DFT results

Compound, Space group, Theory, Result
InGaBSb3, "Imm2, No. 44", LDA, cell volume (Z = 2) 308.3 Å³; volume per atom 25.69 Å³
Ni3InSnS2, "P2/m, No. 10", r2SCAN, cell volume 226.0 Å³; number of formula units Z 2
Pd2AuGaO5, "P2_1/m, No. 11", r2SCAN+rVV10, unit cell volume 870.5 Å³; number of formula units Z 8
Zr2GaC, P63/mmc, rev-vdW-DF2, cell volume (Z = 2) 135.1 Å³; volume per atom 16.89 Å³
CaBi2O4, "R3m, No. 160", r2SCAN, "unit cell volume (hexagonal axes, Z = 6) 724.9 Å³"
CsVS2O8, "C2/m, No. 12", PBEsol, conventional cell volume 368.9 Å³; number of formula units Z 2; volume per atom 15.37 Å³
TaNb2V2, "Cm, No. 8", r2SCAN+SOC, unit cell volume (Z = 2) 162.0 Å³
Cu4Zn2Sn2SeS3Te4, Cm, PBEsol, unit cell volume (32 atoms) 765.9 Å³; volume per atom 23.93 Å³